the tantalum vanadium carbide TaVC (space group P3m1) was studied in r2SCAN, where its unit-cell volume equals 37.08 Å³ and its number of formula units Z equals 1.
Within r2SCAN+rVV10, Rb2CrI4 (space group P21/c) is found to have a unit-cell volume (14 atoms) of 586.2 Å³.
AgSCN (space group R3m) was studied in r2SCAN, where its unit-cell volume (hexagonal axes, Z = 3) equals 272.5 Å³ and its volume per atom equals 22.71 Å³.
Within MACE-MPA-0+D3(BJ) (machine-learned potential), wurtzite BP (space group P63mc) is found to have a unit-cell volume (Z = 2) of 45.73 Å³ and a volume per atom of 11.43 Å³.